{"compound": "Zn₃Pt₄Mn", "space_group": "I4/mmm", "system": "(101) slab, terminated by Zn over Pt, Zn, Pt and Mn", "method": "r2SCAN meta-GGA", "workfunction [eV]": 4.58}
{"compound": "Al₂ZnY₃", "space_group": "P4/mmm", "system": "(103) slab, terminated by Al2ZnY3 over Al2ZnY3", "method": "r2SCAN meta-GGA", "workfunction [eV]": 3.49}
{"compound": "Ga₂ZnIr₃", "space_group": "P4/mmm", "system": "(110) slab, 8.5 Å film", "method": "TM", "workfunction [eV]": 5.08}
{"compound": "Zr₂S", "space_group": "Pnnm", "system": "(110) slab, terminated by S over Zr", "method": "r2SCAN meta-GGA", "workfunction [eV]": 3.37}
{"compound": "Zn5Al3", "space_group": "Cmmm", "system": "(221) surface, ending in Zn5Al3 over Zn5Al3", "method": "r2SCAN meta-GGA", "workfunction [eV]": 4.00}
{"compound": "DyAgPb", "space_group": "P63mc", "system": "(0001) surface, ending in half a plane of Dy over Ag", "method": "r2SCAN meta-GGA", "workfunction [eV]": 2.58}
{"compound": "Zr₂Te₃", "space_group": "R3̄", "system": "(21̄1̄3) slab, terminated by Zr over 2 Te", "method": "r²SCAN+rVV10", "workfunction [eV]": 4.17}
{"compound": "Co₂NbB", "space_group": "P2₁/c", "system": "(010) slab, terminated by 2 Co over NbB", "method": "r2SCAN meta-GGA", "workfunction [eV]": 4.36}